Compound, Symmetry, Functional, Result
NbNa2Br6, R-3, r2SCAN+rVV10, energy above hull 50 meV/atom; cohesive energy 3.33 eV/atom; density 3.90 g/cm³
TiAcNaO4, P4/nmm, DFT (r2SCAN), energy above hull 5 meV/atom; cohesive energy 6.17 eV/atom; density 6.21 g/cm³; formation energy with spin-orbit coupling -3.215 eV/atom
ordered Sr0.5Ca0.5Te, P63/mmc, r2SCAN+rVV10, energy above hull 62 meV/atom; cohesive energy 4.21 eV/atom; density 4.60 g/cm³; formation energy with spin-orbit coupling -1.913 eV/atom
SnBaRb2Te4, I-42m, r2SCAN+rVV10, energy above hull 12 meV/atom; cohesive energy 3.32 eV/atom; density 4.98 g/cm³; formation energy with spin-orbit coupling -1.149 eV/atom